Computed values

Formula; Space group; Theory; Phonon-limited resistivity at 77 K by Ziman's formula in r2SCAN, with any correction for spin-orbit coupling [μΩ cm]
BiTeSe4; P2/m; the Boltzmann equation for a metal (r²SCAN, scaled by Ziman's formula, with PBEsol's spin-orbit correction); 29.61